[r²SCAN+rVV10 with HSE06 band edges] WTeSe/GaSe bilayer: conduction-band edge of the top layer above that of the bottom layer = -0.567 eV
[r²SCAN+rVV10 with HSE06 band edges] ZrSe₃/GaS bilayer: conduction-band edge of the top layer above that of the bottom layer = -1.033 eV